According to DFT (LDA), HfInNb2 (No. 123) has a volume of the unit cell of 73.78 Å³ and a number of formula units Z of 1.
According to SOGGA, AgCuN2 (No. 12) has a unit cell volume of 87.50 Å³ and a number of formula units Z of 2.
At the DFT-r2SCAN level, cubic Laves phase PrPt2 shows a unit cell volume (Z = 8) of 472.6 Å³.
According to r2SCAN+rVV10, PbPdRuZn (No. 99) has a volume of the conventional unit cell of 64.49 Å³ and a number of formula units Z of 1.
According to DFT-r2SCAN, BFN2Sr2 (No. 62) has a unit cell volume of 393.1 Å³ and a number of formula units Z of 4.
At the DFT-r2SCAN level, AgOTeY (No. 129) shows a cell volume V of 163.4 Å³, a number of atoms in the cell of 8 and a volume per atom of 20.42 Å³.
According to optPBE-vdW, barium hexafluoroiridate(IV) (No. 166) has a volume of the conventional unit cell (hexagonal axes, Z = 3) of 364.4 Å³.
At the DFT (LDA) level, GeTi (No. 194) shows a volume of the unit cell (Z = 2) of 81.44 Å³.
According to DFT-PBEsol, HfMoN2O2 (C2/m) has a conventional cell volume of 327.3 Å³ and a number of formula units Z of 4.
At the DFT-HSE06 level, CsH2IS (No. 51) (remark: doubtful: it relaxed to a cell whose proportions differ from the given one's by over 8%) shows a conventional cell volume of 376.7 Å³ and a number of formula units Z of 2.
According to PET-OMat-S (machine-learned potential), Ba2AlNbO6 (P4/mmm) has a cell volume V of 133.3 Å³, a number of formula units Z of 1 and a volume per atom of 13.33 Å³.
According to MACE-MPA-0 (machine-learned potential), ordered Hg0.2Mg0.8O (No. 139) has a unit-cell volume (20 atoms) of 221.6 Å³.
According to DFT-r2SCAN, PtTi3Zn2 (No. 164) has a unit cell volume of 92.27 Å³ and a number of atoms in the cell of 6.
At the r2SCAN+SOC level, GeSiSnSr2 (No. 6) shows a unit-cell volume (Z = 1) of 138.5 Å³ and a volume per atom of 27.70 Å³.
At the r2SCAN+U level, Fe2K2MoO5 (No. 5) shows a cell volume (Z = 4) of 500.0 Å³.
At the DFT-r2SCAN level, AlHf5Zn4 (No. 123) shows a volume of the conventional unit cell (10 atoms) of 178.3 Å³.
At the MACE-MPA-0 (machine-learned potential) level, Ba8LaYO10 (P4) shows a unit cell volume (Z = 1) of 431.0 Å³ and a volume per atom of 21.55 Å³.
According to DFT-r2SCAN, NbNi2O7P (No. 8) (remark: not the ground state) has a unit cell volume of 259.0 Å³ and a number of formula units Z of 2.
At the vdW-DF2 level, Co3CuZr8 (No. 21) shows a cell volume V of 471.7 Å³, a number of formula units Z of 2 and a volume per atom of 19.65 Å³.
At the DFT-PBEsol level, ordered CdGeP1.5Sb0.5 (No. 5) shows a volume of the conventional unit cell of 385.3 Å³, a number of atoms in the cell of 16 and a volume per atom of 24.08 Å³.
According to PET-OMAD-S (machine-learned potential), CHfN2Nb2 (No. 156) has a conventional cell volume (Z = 1) of 66.06 Å³.
According to r2SCAN+SOC, A15 Nb3Ga (Pm-3n) has a unit-cell volume of 137.7 Å³ and a number of formula units Z of 2.
At the DFT (LDA) level, SSe7TiZr3 (No. 156) shows a cell volume V of 264.0 Å³ and a number of formula units Z of 1.
At the DFT-r2SCAN level, N3V4 (No. 139) shows a unit cell volume (Z = 2) of 131.8 Å³.
At the DFT-HSE06 level, Hg3Pt3Sc2Zr (No. 38) shows a unit cell volume of 345.9 Å³ and a number of formula units Z of 2.
At the r2SCAN+rVV10 level, strontium iodide (No. 62) shows a unit-cell volume of 507.7 Å³ and a number of atoms in the cell of 12.
At the DFT-r2SCAN level, ordered Cu2ZnGeS2Te1.5Se0.5 (No. 1) shows a cell volume V of 350.5 Å³, a number of atoms in the cell of 16 and a volume per atom of 21.91 Å³.
At the DFT (LDA) level, hcp platinum shows a unit cell volume of 29.79 Å³ and a number of atoms in the cell of 2.
At the DFT-HSE06 level, AlGe2NaP4 (No. 82) shows a cell volume V of 348.5 Å³ and a number of formula units Z of 2.
At the SevenNet-0 (machine-learned potential) level, manganese metasilicate (No. 148) shows a unit cell volume (hexagonal axes, 30 atoms) of 296.4 Å³ and a volume per atom of 9.880 Å³.
According to r2SCAN+rVV10, TeI3Cl (Pmn21) has a volume of the unit cell of 396.8 Å³, a number of formula units Z of 2 and a volume per atom of 39.68 Å³.
According to optB88-vdW, AuPF4 (Cmmm) (remark: doubtful: it relaxed to a cell whose proportions differ from the given one's by over 8%) has a volume of the unit cell (Z = 2) of 194.0 Å³.